We ran r²SCAN on LaCo2In2B (space group P4/mmm) (remark: another spin order may be lower) and found that its magnetic moment per formula unit is 2.02 μB.
When SrAu3Ge (space group P4/nmm) is calculated with PBE, the magnetic moment per formula unit is 0.00 μB.
We ran r²SCAN on Na3GdBr6 (space group R-3) (remark: the magnetic order is undecided) and found that its magnetic moment per formula unit is 7.0 μB.
When Gd3GaS6 (space group Cmc21) is calculated with PBE, the magnetic moment per formula unit is 0.00 μB.
When Bi2Se3 (space group Cm) is calculated with r2SCAN+rVV10, the magnetic moment per formula unit is 0.00 μB.
When CaMn2O5 (space group Pmmn) is calculated with SOGGA, the magnetic moment per formula unit is 0.00 μB.
We ran r²SCAN on Ir7Zn4Ge6 (space group Im-3m) and found that its magnetic moment per formula unit is 0.00 μB.
When BiIn2Se4I (space group Pnma) is calculated with r2SCAN+rVV10, the magnetic moment per formula unit is 0.00 μB.
When BaCu2O2 (space group I41/amd) is calculated with PBEsol, the magnetic moment per formula unit is 0.00 μB.
When Cs2ZnGeSe4 (space group I-42m) is calculated with HSE06+D3, the magnetic moment per formula unit is 0.00 μB.
We ran r²SCAN on NaPd3SnSi (space group Imm2) and found that its magnetic moment per formula unit is 0.00 μB.
When SrPt3O6 (space group Cmmm) is calculated with r2SCAN+rVV10, the magnetic moment per formula unit is 0.00 μB.